DFT results

formula & symmetry & theory & result \\
\hline
Ni$_{2}$Ag$_{5}$ & C2/m & PET-OMat-S (machine-learned potential) & cell volume 219.8 Å³; number of formula units Z 2 \\
CdInGaGeN$_{4}$ & I$\bar{4}$ & DFT (PBEsol) & conventional cell volume 210.3 Å³; number of atoms in the cell 16 \\
NaLaZr$_{2}$O$_{6}$ & Fm$\bar{3}$m & DFT (PBEsol) & unit cell volume (Z = 4) 554.4 Å³; volume per atom 13.86 Å³ \\
HgZn$_{4}$Se$_{2}$S$_{2}$Te & Pm & PET-OMat-S+D3(BJ) (machine-learned potential) & volume of the conventional unit cell 467.4 Å³; number of formula units Z 2 \\
CdPb$_{3}$S$_{3}$Se & Pmmm & DFT (PBEsol) & unit cell volume 199.8 Å³; number of atoms in the cell 8 \\
cubic bismuth stannate & - & MACE-MPA-0 (machine-learned potential) & cell volume (Z = 8) 1229 Å³ \\
HgAs2O6 & P-31m & PET-OMAD-S (machine-learned potential) & unit cell volume 105.3 Å³; number of atoms in the cell 9; volume per atom 11.70 Å³ \\
In$_{5}$Ga$_{3}$As$_{8}$ & R3m & PET-OMAD-S (machine-learned potential) & unit cell volume (hexagonal axes) 1258 Å³; number of formula units Z 3; volume per atom 26.21 Å³ \\
ScLaRu$_{2}$Sn$_{2}$ & P4mm & DFT (r2SCAN) & unit cell volume (Z = 1) 140.4 Å³ \\
TiCoNiZn & F222 & optPBE-vdW & unit cell volume 200.3 Å³; number of formula units Z 4 \\
BaAg23CdNi7F48 & P-1 & r²SCAN+U & unit-cell volume 1105 Å³; number of formula units Z 1 \\
calcite-type chromium borate & - & DFT (r2SCAN) & cell volume V (hexagonal axes) 259.6 Å³; number of formula units Z 6; volume per atom 8.652 Å³ \\